DFT results

| formula | space group | theory | lowest optical phonon frequency at Γ (imaginary shown as negative) [cm^-1] |
|---|---|---|---|
| As₃SbSe₂Te₄ | R3m | r²SCAN+D3(BJ) | -55.91 |